| formula | symmetry | theory | result |
|---|---|---|---|
| Ti10O19 | #2 | DFT-r2SCAN | cell volume V (58 atoms) 609.0 Å³ |
| Pb2Pd2Sr | #129 | DFT-HSE06 | volume of the conventional unit cell 251.6 Å³; number of atoms in the cell 10; volume per atom 25.16 Å³ |
| SnZr3O8 | #71 | DFT-PBEsol | volume of the unit cell 303.3 Å³; number of formula units Z 2; volume per atom 12.64 Å³ |
| In3Li | #221 | r2SCAN+rVV10 | unit-cell volume (4 atoms) 89.88 Å³ |
| cubic YOH | #216 | DFT-PBEsol | unit cell volume (12 atoms) 143.6 Å³; volume per atom 11.97 Å³ |
| RbCsS | #166 | vdW-DF | unit-cell volume (hexagonal axes, 18 atoms) 787.0 Å³ |
| NiPdLaSb2 | #129 | r2SCAN+rVV10 | volume of the unit cell 211.3 Å³; number of atoms in the cell 10; volume per atom 21.13 Å³ |
| Y2CaAs2 | #127 | DFT-r2SCAN | cell volume (10 atoms) 245.0 Å³ |
| Nb2SnC MAX phase | P63/mmc | DFT-r2SCAN | volume of the conventional unit cell 127.2 Å³; number of formula units Z 2; volume per atom 15.90 Å³ |
| Sc2LaNO2 | #164 | DFT-r2SCAN | unit cell volume (Z = 1) 77.41 Å³ |
| LaSr | #166 | PET-MAD-S 1.6 (machine-learned potential) | unit cell volume (hexagonal axes, 6 atoms) 254.8 Å³ |
| AlCsF4 | #123 | PET-MAD-S 1.6+D3(BJ) (machine-learned potential) | volume of the conventional unit cell (6 atoms) 88.88 Å³; volume per atom 14.81 Å³ |
| Mo7TaNb | #42 | DFT-HSE06 | unit cell volume 572.2 Å³; number of formula units Z 4 |
| Ti3B4N | R-3m | DFT-r2SCAN | unit cell volume (hexagonal axes) 210.7 Å³; number of formula units Z 3 |
| Mo2Zr3HfSi4 | #38 | HISS | cell volume V 334.5 Å³; number of formula units Z 2; volume per atom 16.72 Å³ |
| BaRbPO4 | #62 | DFT-r2SCAN | unit cell volume 452.8 Å³; number of formula units Z 4 |
| La4BaSi3O13 | #173 | DFT-r2SCAN | cell volume V 607.7 Å³; number of formula units Z 2 |
| monoclinic CsSnCl3 | P21/c | DFT-r2SCAN | cell volume 707.4 Å³; number of atoms in the cell 20 |
| Zn2HgS3 | #160 | Stillinger-Weber (force field) | unit cell volume (hexagonal axes, 18 atoms) 386.6 Å³ |
| MnFe3Co2 | Cmmm | MEAM (force field) | unit cell volume (12 atoms) 139.6 Å³; volume per atom 11.63 Å³ |
| PbPd5Sb | #123 | DFT (LDA) | volume of the unit cell (7 atoms) 119.2 Å³ |
| Hg3SnS4 | #121 | DFT-PBEsol | cell volume V (Z = 2) 432.6 Å³ |
| NbAlBa2O6 | #123 | DFT-HSE06 | unit cell volume 127.5 Å³; number of formula units Z 1 |
| GaYCl | #164 | r2SCAN+rVV10 | conventional cell volume 143.1 Å³; number of atoms in the cell 6 |